According to PBEsol, orthorhombic CdNi2Sr (Pmma) has a conventional cell volume of 151.9 Å³ and a number of atoms in the cell of 8.

According to PBEsol, Mn3SnC (Pm-3m) has a conventional cell volume of 57.06 Å³, a number of atoms in the cell of 5 and a volume per atom of 11.41 Å³.

At the HSE06 level, monoclinic Lu2O7Ti2 (C2/m) shows a conventional cell volume of 312.9 Å³, a number of atoms in the cell of 22 and a volume per atom of 14.22 Å³.

At the r2SCAN level, Ti3BN (Pmn21) shows a conventional cell volume of 232.4 Å³ and a number of formula units Z of 4.

At the r2SCAN level, tetragonal HoMn12 (I-4m2) shows a conventional cell volume (26 atoms) of 411.3 Å³ and a volume per atom of 15.82 Å³.

According to r2SCAN, tetragonal O6PbSrTi2 (P4/mmm) has a conventional cell volume of 121.1 Å³, a number of atoms in the cell of 10 and a volume per atom of 12.11 Å³.

At the r2SCAN+U level, Ni2SiO4 (P-3) shows a conventional cell volume (Z = 4) of 282.5 Å³ and a volume per atom of 10.09 Å³.

According to PET-MAD-S 1.6 (machine-learned potential), monoclinic AsNbP2Ta2 (Cc) has a conventional cell volume (Z = 4) of 392.2 Å³.

According to r2SCAN, monoclinic Mg5Se2Te3 (Cm) has a conventional cell volume of 609.4 Å³ and a number of atoms in the cell of 20.

At the MACE-MPA-0 (machine-learned potential) level, pyrite-type O2Ti shows a conventional cell volume (Z = 4) of 117.7 Å³ and a volume per atom of 9.812 Å³.

At the r2SCAN+rVV10 level, monoclinic I5Li3Rb2 (C2/m) shows a conventional cell volume of 708.2 Å³ and a number of formula units Z of 2.

According to GAM, monoclinic Ag4AuSn (C2/m) has a conventional cell volume of 237.5 Å³ and a number of atoms in the cell of 12.

At the PBEsol level, BeCu2SnSeS3 (P1) shows a conventional cell volume (Z = 1) of 149.6 Å³.

At the rVV10 level, hexagonal In2NP (P-6m2) shows a conventional cell volume of 101.5 Å³ and a number of atoms in the cell of 4.

According to PET-OMAD-S (machine-learned potential), hexagonal Cu2HfTa (P-6m2) has a conventional cell volume (4 atoms) of 63.25 Å³.

According to PBEsol, trigonal HfN2Zr (P-3m1) has a conventional cell volume of 92.55 Å³ and a number of formula units Z of 2.